Computed values

Within r²SCAN+rVV10, Ra4AcSbPo4 (I4/mmm) is found to have a cell volume V of 941.0 Å³, a number of formula units Z of 2 and a volume per atom of 47.05 Å³. Within PET-OMat-S (machine-learned potential), InAlGa2P3As (Pm) is found to have a cell volume of 183.1 Å³, a number of atoms in the cell of 8 and a volume per atom of 22.89 Å³. Within DFT (PBEsol), ScSb (P63/mmc) is found to have a cell volume (Z = 2) of 99.97 Å³. Within HSE06+D3, Mg2SbAsSe6 (R3) is found to have a unit cell volume (hexagonal axes, Z = 3) of 785.0 Å³. Within revPBE+D3, Li4GeS4 (Pnma) is found to have a unit-cell volume of 619.2 Å³ and a number of formula units Z of 4. Within GFN1-xTB (tight binding), SnSi4C5 (R3m) is found to have a conventional cell volume (hexagonal axes, 30 atoms) of 349.7 Å³ and a volume per atom of 11.66 Å³. InGaN2 (P-4m2) was studied in DFT (PBEsol), where its conventional cell volume equals 53.26 Å³, its number of formula units Z equals 1 and its volume per atom equals 13.32 Å³. Within DFT (PBEsol), P2TeSe (R-3m) is found to have a unit-cell volume (hexagonal axes) of 243.2 Å³ and a number of atoms in the cell of 12.